Simulation summary

1. GeHf₃Ru₄ (Pmmm, no. 47): r²SCAN single-crystal elastic constant C44 138 GPa, single-crystal elastic constant C55 98.8 GPa, single-crystal elastic constant C66 96.1 GPa
2. Ca₃La₂Ru₂ (C2/m, no. 12): r²SCAN single-crystal elastic constant C44 19.0 GPa, single-crystal elastic constant C55 17.3 GPa, single-crystal elastic constant C66 12.0 GPa, single-crystal elastic constant C15 -1.2 GPa, single-crystal elastic constant C25 -4.1 GPa, single-crystal elastic constant C35 -0.2 GPa
3. Al₇Au₄Mg₃ (C2/m, no. 12): r²SCAN single-crystal elastic constant C11 138 GPa, single-crystal elastic constant C12 64.8 GPa, single-crystal elastic constant C13 69.5 GPa, single-crystal elastic constant C22 156 GPa, single-crystal elastic constant C23 84.4 GPa, single-crystal elastic constant C33 137 GPa
4. Co₂Ni₂Pt (C2/m, no. 12): r²SCAN single-crystal elastic constant C44 122 GPa, single-crystal elastic constant C55 79.3 GPa, single-crystal elastic constant C66 140 GPa, single-crystal elastic constant C15 32.8 GPa, single-crystal elastic constant C25 -26.8 GPa, single-crystal elastic constant C35 -36.4 GPa